DFT results

Calculations on BaSrAl2Ga2O8 in P-3 with r2SCAN meta-GGA yield a lowest q = 0 optical phonon frequency ν_opt (minus sign if imaginary) of 74.39 cm⁻¹, a mean clamped-ion dielectric constant of 3.069, a long-wavelength index of refraction (isotropic average) of 1.752 and a birefringence (n_e − n_o) of -0.044. Calculations on intermetallic Au₂Cd₃ in P3̄m1, No. 164 with r2SCAN meta-GGA yield a G-modulus of 17 GPa and an E of 48 GPa. With SevenNet-0 (machine-learned potential), we obtain for bismuth aluminum oxide (BiAl₃O₆) in C2, No. 5 a G_H of 33.13 GPa, an isotropic Young's modulus in the Voigt–Reuss–Hill (VRH) scheme of 85.66 GPa, a Γ-point frequency of the computational cell's topmost phonon branch of 867.9 cm⁻¹, a Hill-averaged Poisson ratio of 0.293, a longitudinal wave speed c_L in a polycrystal of 5.002 km/s and a transverse sound velocity v_t of the polycrystalline aggregate of 2.708 km/s. With r2SCAN meta-GGA, we obtain for Mg-for-Ga/In substitution at the TiN(001)/In₀.₅Ga₀.₅As(001) heterointerface (1.44×10¹⁴ per cm²) (remark: an idealized interface; this method failed its lab check on Si and Ge) an E(solute at interface) − E(solute in bulk In₀.₅Ga₀.₅As) of -0.49 eV.